First-principles data

At the r²SCAN level, Hf18Mo8B3 in C2/m shows a magnetic moment of 0.00 μB/formula unit.

According to r²SCAN, Nb2Mn3Al in P63/mmc has a magnetic moment of 0.00 μB/formula unit.

At the r²SCAN level, Mo2GeCAs in P3m1 shows a magnetic moment of 0.00 μB/formula unit.

According to r2SCANh, AgBi2O2Br3 in Imm2 has a magnetic moment of 0.00 μB/formula unit.

At the PBEsol+D3(BJ)+U level, hexagonal Gd2O3 (remark: other calculations of this phase find no net moment) shows a magnetic moment of 14.0 μB/formula unit.

At the GGA-PBE level, LaPd2B2C in I4/mmm shows a magnetic moment of 0.00 μB/formula unit.

According to r2SCAN+U, MgMnB2O5 in P-1 has a magnetic moment of 0.00 μB/formula unit.

According to HSE03, CoPd2 in C2/m has a magnetic moment of 2.80 μB/formula unit.

At the r2SCAN+rVV10 level, FeZr6Cl14 in Cmce shows a magnetic moment of 0.00 μB/formula unit.

At the HSE06+D3 level, CsAlTe2 in I-42d shows a magnetic moment of 0.00 μB/formula unit.

According to r2SCAN+rVV10, linnaeite (Co3S4) (remark: in its own antiferromagnetic order) has a magnetic moment of 0.00 μB/formula unit.

At the r²SCAN level, SrPd2Al5 in P4mm shows a magnetic moment of 0.00 μB/formula unit.

At the r2SCAN+U+rVV10 level, Cs3TlFe2Cl8 in C2 shows a magnetic moment of 0.00 μB/formula unit.

At the r²SCAN level, Ta2Be3C4 in P63/mmc shows a magnetic moment of 0.00 μB/formula unit.

At the r²SCAN level, Sc2NbCo2 in Immm (remark: the magnetic order is undecided) shows a magnetic moment of 0.00 μB/formula unit.

According to r²SCAN, Fe3Co4Si in Cmmm (remark: another spin order may be lower) has a magnetic moment of 15.53 μB/formula unit.

At the r²SCAN level, KSc2HfTaN5 in R3m shows a magnetic moment of 0.00 μB/formula unit.

At the r2SCAN+rVV10 level, Sr2CuO2I2 in I4/mmm shows a magnetic moment of 0.00 μB/formula unit.

At the GGA-PBEsol level, SrFeO2 in P4/mmm (remark: other calculations of this phase find no net moment) shows a magnetic moment of 4.00 μB/formula unit.

At the r²SCAN level, Ca7La2Y2O9 in I4/mmm shows a magnetic moment of 1.31 μB/formula unit.

According to r²SCAN, Sr4NiMoO8 in Cmmm (remark: another spin order may be lower) has a magnetic moment of 2.00 μB/formula unit.

According to r²SCAN, Pa4NpO10 in R-3m has a magnetic moment of 7.00 μB/formula unit.

According to r²SCAN, Ir5Al4Si in R-3m (remark: the magnetic order is undecided) has a magnetic moment of 1.12 μB/formula unit.

At the HSE level, ScVCl6 in P-31m (remark: another spin order may be lower) shows a magnetic moment of 2.0 μB/formula unit.

According to r²SCAN, KSr3BiO6 in R-3c has a magnetic moment of 0.00 μB/formula unit.

At the r²SCAN level, B3AsO6 in C2/c shows a magnetic moment of 0.00 μB/formula unit.

According to r²SCAN, Nb4InAlC2 in P-6m2 has a magnetic moment of 0.00 μB/formula unit.

According to GGA-PBEsol, FeCo3Pd2 in P3m1 (remark: another spin order may be lower) has a magnetic moment of 8.33 μB/formula unit.

According to r²SCAN, Ca3CdN in Pm-3m has a magnetic moment of 0.00 μB/formula unit.

According to GGA-PBEsol, FeVO4 in F222 has a magnetic moment of 0.00 μB/formula unit.

According to r²SCAN, Pd4CuHg2Sn in Cmmm has a magnetic moment of 0.00 μB/formula unit.

At the r2SCANh level, Ba2Sn3O8 in C2/m shows a magnetic moment of 0.00 μB/formula unit.